DFT results

A neutral Ti interstitial in Ti₆FeIn₂ (space group P6̄2m) (relative to the pure elements, supercell of 27 atoms) was studied in LAK (remark: doubtful: it includes the strain energy of another functional's geometry), where its ΔEf equals 3.34 eV.
Within MACE-MPA-0 (machine-learned potential), the neutral N vacancy (site 3 of 8) in Ta₂W₅MoN₈ (space group P1) (relative to the pure elements, supercell of 32 atoms) is found to have a ΔEf of 1.31 eV.